{"formula": "Ca2TiSnO6", "sg": "Pmm2, orthorhombic", "xc": "SevenNet-l3i5 (machine-learned potential)", "unit-cell volume (10 atoms) [Å³]": 130.3}
{"formula": "ordered Cd0.2Zn0.8Te", "sg": "I-4, tetragonal", "xc": "r²SCAN+rVV10", "unit-cell volume [Å³]": 587.2, "number of atoms in the cell": 20, "volume per atom [Å³]": 29.36}
{"formula": "TaW3Te8", "sg": "P-6m2, hexagonal", "xc": "rev-vdW-DF2", "unit-cell volume [Å³]": 309.9, "number of atoms in the cell": 12}
{"formula": "Mg8Sn3Ge", "sg": "Pm-3m", "xc": "DFT-PBEsol", "unit-cell volume [Å³]": 293.6, "number of atoms in the cell": 12, "volume per atom [Å³]": 24.47}
{"formula": "Re2O7 (rhenium(VII) oxide)", "sg": "P212121, orthorhombic", "xc": "r²SCAN+rVV10", "unit-cell volume (Z = 8) [Å³]": 996.5, "volume per atom [Å³]": 13.84}
{"formula": "Mg2Hg2ZnS5", "sg": "R3m", "xc": "DFT-r2SCAN", "unit-cell volume (hexagonal axes) [Å³]": 699.4, "number of atoms in the cell": 30}
{"formula": "Co2N (dicobalt nitride)", "sg": "P-31m, trigonal", "xc": "DFT-r2SCAN", "unit-cell volume (9 atoms) [Å³]": 79.89, "volume per atom [Å³]": 8.876}
{"formula": "Ti2NbO6", "sg": "I41/amd, tetragonal", "xc": "DFT-r2SCAN", "unit-cell volume (Z = 4) [Å³]": 432.4}
{"formula": "AgIBr4", "sg": "C2/c", "xc": "DFT-HSE06", "unit-cell volume [Å³]": 968.4, "number of atoms in the cell": 24, "volume per atom [Å³]": 40.35}
{"formula": "AlB2-type niobium diboride", "sg": "P6/mmm, hexagonal", "xc": "DFT-r2SCAN", "unit-cell volume [Å³]": 27.70, "number of formula units Z": 1}
{"formula": "NbCo3P2", "sg": "Amm2, orthorhombic", "xc": "r²SCAN+rVV10", "unit-cell volume [Å³]": 837.4, "number of formula units Z": 12}
{"formula": "Cs2PtI6", "sg": "Fm-3m", "xc": "DFT-r2SCAN", "unit-cell volume [Å³]": 1548, "number of atoms in the cell": 36}
{"formula": "Cu2MnTiO6", "sg": "P1", "xc": "r²SCAN+U", "unit-cell volume [Å³]": 118.4, "number of formula units Z": 1, "volume per atom [Å³]": 11.84}
{"formula": "Ba7As3N2", "sg": "I4/mmm, tetragonal", "xc": "DFT-PBEsol", "unit-cell volume (Z = 2) [Å³]": 750.8, "volume per atom [Å³]": 31.29}
{"formula": "Ba3SrIrPt3", "sg": "P63/mmc, hexagonal", "xc": "r²SCAN+rVV10", "unit-cell volume [Å³]": 465.8, "number of atoms in the cell": 16, "volume per atom [Å³]": 29.11}
{"formula": "ordered AlAs0.75Sb0.25", "sg": "P-4m2, tetragonal", "xc": "PET-OMat-S (machine-learned potential)", "unit-cell volume (8 atoms) [Å³]": 201.0}